Simulation summary

1. Ta5O11Cl2 (Amm2), scheme: MBD-FI, parts: layers: HSE06+MBD-FI (on r2SCAN+D4's structures) HSE06+MBD-FI exfoliation energy 8.5 meV/Å²